Computed values

Task: estimate the r2SCAN-L result for Pt3Pd3Cr2 (space group Fmmm, #69) (remark: another spin order may be lower).
Answer: M_tot 5.51 μB per formula unit

Task: estimate the DFT (r2SCAN) result for ZrYO2N (space group P63cm, #185).
Answer: total magnetic moment 0.00 μB/formula unit

Q: What does DFT (r2SCAN) give for TaBiSrBaO6 (space group F-43m, #216)?
A: The total spin moment is 0.00 μB per formula unit.

Task: estimate the r2SCAN+rVV10 result for CuHg2Br5 (space group Cm).
Answer: magnetic moment per formula unit 0.00 μB

Task: estimate the PBE+U result for FeAgNa3O3 (space group Cc, #9) (remark: another spin order may be lower).
Answer: magnetic moment 4.0 μB per formula unit

Task: estimate the DFT (r2SCAN) result for Mn2C (space group Pnnm).
Answer: total magnetic moment 5.31 μB/formula unit

Task: estimate the hybrid DFT (HSE06) result for AgInTeS (space group I212121).
Answer: total magnetic moment 0.00 μB per formula unit

Task: estimate the r2SCAN+rVV10 result for NbTe2 (space group Fmm2, #42).
Answer: magnetic moment per formula unit 0.9 μB

Task: estimate the DFT (r2SCAN) result for Zr2Ta4InC4Bi (space group P3m1, #156).
Answer: magnetic moment per formula unit 0.00 μB

Q: What does DFT (r2SCAN) give for CdBaO2 (space group Cmc21, #36)?
A: The net moment per formula unit is 0.00 μB.

Q: What does DFT (r2SCAN) give for LuScCo4Al2 (space group P4/mmm)?
A: The total magnetic moment per formula unit is 0.00 Bohr magnetons.

Q: What does DFT-PBE give for KNaS (space group Pnma)?
A: The M_tot is 0.00 μB per formula unit.

Task: estimate the r2SCAN+rVV10 result for PtPdTe2 (space group R3m, #160).
Answer: net magnetic moment 0.00 μB per formula unit

Task: estimate the DFT-PBEsol result for NiCo4RuTa4 (space group P4/mmm, #123) (remark: doubtful; another spin order may be lower).
Answer: net magnetic moment 2.97 μB/formula unit

Q: What does PBEsol+SOC give for Co3P2O8 (space group P-1, #2) (remark: another spin order may be lower)?
A: The net magnetic moment is 8.99 μB/formula unit.

Task: estimate the r2SCAN+rVV10 result for CoY4Te (space group P21/m, #11).
Answer: total spin moment 0.00 μB/formula unit

Q: What does DFT (r2SCAN) give for MnCo2In (space group Fm-3m) (remark: other calculations of this phase find no net moment)?
A: The total magnetic moment per formula unit is 5.79 Bohr magnetons.

Q: What does r2SCAN+rVV10 give for GeS (space group R-3m)?
A: The magnetic moment is 0.00 μB/formula unit.

Task: estimate the DFT (r2SCAN) result for SrAlF5 (space group P21/m).
Answer: magnetic moment per formula unit 0.00 μB

Q: What does hybrid DFT (HSE06) give for Bi2Mn2Ca (space group P21/m, #11) (remark: not the ground state)?
A: The magnetic moment per formula unit is 8.32 μB.

Task: estimate the DFT (r2SCAN) result for Ga2Si2O7 (space group C2/c).
Answer: magnetic moment 0.00 μB per formula unit

Q: What does r2SCAN+rVV10 give for AlY2O4Cl (space group Pbcm, #57)?
A: The magnetic moment is 0.00 μB per formula unit.

Task: estimate the hybrid DFT (HSE06) result for chalcopyrite SnBeP2.
Answer: magnetic moment per formula unit 0.00 μB

Task: estimate the PBE+U result for V2YKO7 (space group P4/mmm, #123).
Answer: magnetic moment per formula unit 0.00 μB